Calculated properties

Ruddlesden–Popper Ca3Mn2O7 (space group Cmc21, #36)
functional: r²SCAN+U and PBEsol+U
maximum longitudinal piezoelectric modulus e: 0.54 C/m²
longitudinal d_max: 3.0 pC/N
max. piezo charge constant d (shear mode): 3.0 pC/N
absolute value of the hydrostatic piezoelectric charge coefficient: 1.1 pC/N
maximum g33 over all directions: 11.3 mV m/N
largest squared thickness coupling factor: 0.4 %

Sr3LaMnCrO8 (space group Amm2, #38)
functional: r²SCAN+U and HSE06
maximum longitudinal piezoelectric modulus e: 0.38 C/m²
longitudinal d_max: 1.7 pC/N
max. piezo charge constant d (shear mode): 2.7 pC/N
absolute value of the hydrostatic piezoelectric charge coefficient: 0.6 pC/N
maximum g33 over all directions: 12.9 mV m/N
largest squared thickness coupling factor: 0.4 %

HfAuIn (space group F-43m)
functional: DFT-r2SCAN
maximum longitudinal piezoelectric modulus e: 0.24 C/m²
longitudinal d_max: 1.7 pC/N
max. piezo charge constant d (shear mode): 3.0 pC/N
absolute value of the hydrostatic piezoelectric charge coefficient: 0.0 pC/N
maximum g33 over all directions: 8.8 mV m/N
largest squared thickness coupling factor: 0.1 %

BiNiRhO6 (space group P42nm, #102)
functional: r²SCAN+U and PBEsol+U
maximum longitudinal piezoelectric modulus e: 0.57 C/m²
longitudinal d_max: 3.5 pC/N
max. piezo charge constant d (shear mode): 8.4 pC/N
absolute value of the hydrostatic piezoelectric charge coefficient: 1.0 pC/N
maximum g33 over all directions: 11.6 mV m/N
largest squared thickness coupling factor: 0.5 %